| compound | space group | functional | result |
|---|---|---|---|
| InGa$_3$V$_4$O$_{16}$ | C2 | PET-MAD-S 1.6+D3(BJ) (machine-learned potential) | conventional cell volume 475.1 Å³; number of formula units Z 2; volume per atom 9.899 Å³ |
| MgZnTi$_2$O$_6$ | R3 | PBEsol+U | unit cell volume (hexagonal axes, 30 atoms) 309.2 Å³ |
| zinc-blende MgSe | - | WC | volume of the unit cell (8 atoms) 213.8 Å³ |
| AlInSb$_2$ | P$\bar{4}$m2 | DFT (LDA) | volume of the conventional unit cell (4 atoms) 123.1 Å³ |
| BiTaO$_4$ | P2/c | DFT (r2SCAN) | cell volume V (Z = 2) 159.9 Å³ |
| Rb$_2$CdGeSe$_4$ | I$\bar{4}$2m | r2SCAN+D3(BJ) | unit cell volume (16 atoms) 463.6 Å³ |
| Ba$_2$BiInSe$_5$ | Cmc2$_1$ | DFT (r2SCAN) | conventional cell volume (Z = 4) 1126 Å³ |
| ScNbO$_4$ | Cmmm | DFT-PBE | unit cell volume (Z = 2) 145.5 Å³; volume per atom 12.12 Å³ |
| Sb$_2$Cl$_3$I$_3$ | P31m | PBE+D3(BJ) | volume of the conventional unit cell 281.2 Å³; number of formula units Z 1; volume per atom 35.15 Å³ |
| Li$_2$CdSiTe$_4$ | I$\bar{4}$2m | PET-MAD-S 1.6 (machine-learned potential) | volume of the conventional unit cell 486.2 Å³; number of atoms in the cell 16; volume per atom 30.39 Å³ |
| SrPd$_2$Si$_2$ | I4/mmm | HSE03 | cell volume (Z = 2) 184.8 Å³ |
| Ca$_2$Co$_5$C$_4$ | Fmmm | DFT-PBE | unit cell volume (44 atoms) 474.3 Å³; volume per atom 10.78 Å³ |